Computed values

Compound & Functional & Result \\
\hline
PtSSe/phosphorene heterobilayer & r2SCAN+rVV10 with HSE06 band edges & conduction band offset (PtSSe relative to phosphorene) -0.0263 eV \\
PtSe$_2$/WTeS heterobilayer & r2SCAN+rVV10 with HSE06 band edges & conduction band offset (PtSe$_2$ relative to WTeS) 0.262 eV \\
PtS2 on PdSe2 & r2SCAN+rVV10 with HSE06 band edges & conduction band offset (PtS$_2$ relative to PdSe$_2$) -0.451 eV \\
WSe$_2$/ZrS$_3$ heterobilayer & r2SCAN+rVV10 with HSE06 band edges & conduction band offset (WSe$_2$ relative to ZrS$_3$) 1.06 eV \\